{"formula": "rhombohedral Hg2AuSbF6", "sg": "R-3, rhombohedral", "case": "wavelength: 633, thickness: 10", "xc": "r2SCAN", "minimum plasma frequency over polarization directions [eV]": 0.13, "optical transmission window width above the lowest-energy plasmon [eV]": 0.00, "R at 633 nm [%]": 66, "negative of the ratio of the real to the imaginary part of the permittivity at 633 nm": 7.85, "lightness L*": 83, "CIELAB a*": -4}